DFT results

According to DFT-r2SCAN, Mg3Ir2Ga7 (space group C2/c) has a N(E_F) with SOC of 0.34 per eV per atom.

At the DFT-r2SCAN level, InTa2S4 (space group Imm2) shows a N(E_F) with SOC of 0.31 per eV per atom.

At the DFT-r2SCAN level, Nb5PdPt4 (space group P4/mmm) shows a N(E_F) with SOC of 0.58 per eV per atom.

At the DFT-r2SCAN level, Hf3TiPt2N (space group Immm) shows a N(E_F) with SOC of 0.40 per eV per atom and an E_coh (SOC) of 6.64 eV atom⁻¹.

At the DFT-r2SCAN level, Mg2CuAgBi2 (space group Pm) shows a N(E_F) with SOC of 0.18 per eV per atom.

At the DFT-r2SCAN level, HfNi7P2 (space group I4/mmm) shows a N(E_F) with SOC of 0.40 per eV per atom and an E_coh (SOC) of 4.99 eV atom⁻¹.

At the r²SCAN+rVV10 level, La2CoInBi (space group P4/mmm) shows a N(E_F) with SOC of 0.46 per eV per atom.

At the DFT-r2SCAN level, Pd4PtSn10 (space group R-3m) shows a N(E_F) with SOC of 0.33 per eV per atom.

At the DFT-r2SCAN level, HfAuAl2 (space group P4/mmm) shows a N(E_F) with SOC of 0.34 per eV per atom.

At the DFT-r2SCAN level, LaIr2Ga2 (space group I4/mmm) shows a N(E_F) with SOC of 0.41 per eV per atom.

At the DFT-r2SCAN level, NiPtSn2 (space group P-3m1) shows a N(E_F) with SOC of 0.41 per eV per atom.

At the r²SCAN+rVV10 level, LaY2Te3 (space group Immm) shows a N(E_F) with SOC of 0.60 per eV per atom.

At the DFT-r2SCAN level, TiPd6Au5 (space group Cmmm) shows a N(E_F) with SOC of 0.40 per eV per atom.

At the DFT-r2SCAN level, MgAu3 (space group Cmcm) shows a N(E_F) with SOC of 0.25 per eV per atom.

According to DFT-r2SCAN, Ag3Au8In2 (space group Cmmm) has a N(E_F) with SOC of 0.28 per eV per atom.

At the DFT-r2SCAN level, Y2CoAu (space group Amm2) shows a N(E_F) with SOC of 0.67 per eV per atom.

At the DFT-r2SCAN level, Ta2CoRu5B2 (space group P4/mbm) shows a N(E_F) with SOC of 0.43 per eV per atom and an E_coh (SOC) of 6.69 eV atom⁻¹.

According to r²SCAN+U, Ba2CuOsO6 (space group I4/mmm) has a N(E_F) with SOC of 0.51 per eV per atom.

According to DFT-r2SCAN, TlLaO (space group P4/nmm) has a N(E_F) with SOC of 0.40 per eV per atom.

According to DFT-r2SCAN, hollandite KIr4O8 (space group C2/m) has a N(E_F) with SOC of 0.49 per eV per atom and an E_coh (SOC) of 4.79 eV atom⁻¹.

At the r²SCAN+rVV10 level, Y2SbAs (space group R-3m) shows a N(E_F) with SOC of 0.11 per eV per atom.

According to r²SCAN+rVV10, AgGe2SbTe4 (space group Fmm2) has a N(E_F) with SOC of 0.01 per eV per atom.

At the DFT-r2SCAN level, HfSiSe (space group P4/nmm) shows a N(E_F) with SOC of 0.17 per eV per atom.

At the DFT-r2SCAN level, Ba2Au12Ga7 (space group P-3) shows a N(E_F) with SOC of 0.42 per eV per atom.

According to DFT-r2SCAN, AcAuZn (space group P6_3/mmc) has a N(E_F) with SOC of 0.62 per eV per atom.

At the DFT-r2SCAN level, Ti3Au4 (space group I4/mmm) shows a N(E_F) with SOC of 0.51 per eV per atom.

According to r²SCAN+rVV10, Ca2HgSb (space group Amm2) has a N(E_F) with SOC of 0.22 per eV per atom.

At the DFT-r2SCAN level, ScHfIrGa (space group P4mm) shows a N(E_F) with SOC of 0.48 per eV per atom.

According to r²SCAN+rVV10, TaPdSe5 (space group Cmcm) has a N(E_F) with SOC of 0.21 per eV per atom.

At the DFT-r2SCAN level, CaLaPd2Pt6B2 (space group P6/mmm) shows a N(E_F) with SOC of 0.24 per eV per atom.

According to DFT-r2SCAN, CaAuZn2Ga (space group Imm2) has a N(E_F) with SOC of 0.44 per eV per atom.

According to DFT-r2SCAN, V12SnGe3 (space group Pmmm) has a N(E_F) with SOC of 1.23 per eV per atom.